Computed values

MoNiAl (space group P-6m2, no. 187) | DFT-HSE06 (remark: doubtful) | arithmetic mean of the Voigt and Reuss shear moduli 85.47 GPa | E_VRH 218.3 GPa | c11 266.2 GPa | c12 122.0 GPa | c13 91.57 GPa | c33 330.5 GPa